Calculated properties

HSE06+D3 predicts that a sheet of SiTe [Cmc21] (2 layers) has a cleavage energy Ecl of 0.2 J m⁻². PET-MAD-S 1.6+D3(BJ) (machine-learned potential) predicts that a 2D sheet of Mo2SSe2Te [C2/m] (1 ML) has a cleavage energy Ecl of 0.4 J m⁻². r2SCAN+rVV10 gives a sheet of CrGaSe3 [Cmc21] (2 layers) a cleavage energy Ecl of 0.3 J m⁻². rVV10 gives a 2D sheet of SnPtO4 [C2/m] (layer count 3) a cleavage energy Ecl of 0.6 J m⁻². HSE06+D3 gives a 2D sheet of PbMnBr4 [P2/m] (layer count 2) a cleavage energy Ecl of 0.1 J m⁻². rVV10 predicts that a 2D sheet of MoReS3Te [Pm] (layer count 5) has a cleavage energy Ecl of 0.6 J m⁻². rVV10 predicts that a sheet of TiTe2 [P63mc] (3 layers) has a cleavage energy Ecl of 0.5 J m⁻². r2SCAN+D3(BJ) gives a sheet of HfSbTe4 [C2/m] (2 layers) a cleavage energy Ecl of 0.3 J m⁻². r2SCAN+rVV10 predicts that a 2D sheet of rhombohedral CrCl3 [R-3] (1 ML) has a cleavage energy Ecl of 0.2 J m⁻². r2SCAN+D3(BJ) gives a sheet of Si2Te2I [P-1] (4 layers) a cleavage energy Ecl of 0.2 J m⁻². rVV10 gives a 2D sheet of AsSBr [P2_1/m] (layer count 2) a cleavage energy Ecl of 0.3 J m⁻². rVV10 predicts that a 2D sheet of GaGeSe [R-3m] (layer count 2) has a cleavage energy Ecl of 0.3 J m⁻².